With DFT-PBE, we obtain for MgPdF4 (Cmmm) (+2% biaxial strain in the (010) plane) a distance from F to its farthest first-shell neighbor of 2.241 Å and an εzz (z normal to the (010) plane) of -1.963 %.